formula; symmetry; theory; result
MgFe4Ge6; I-42m; DFT (r2SCAN); "maximum spin moment within an atomic sphere 1.58 μ_B; altermagnetic stabilisation energy, min E_other − min EAM -39 meV per magnetic atom"
AuYOTe; Cmme, No. 67; DFT (r2SCAN); "Y 4d electron count per atom (filled states) 1.4; barycentre of the filled part of the Y 4d band referenced to the valence band edge Ev -4.55 eV; Au 5d electron count per atom (filled states) 9.7; barycentre of the filled part of the Au 5d band referenced to the valence band edge Ev -4.31 eV; O 2p electron count per atom (filled states) 4.9; barycentre of the filled part of the O 2p band referenced to the valence band edge Ev -4.56 eV"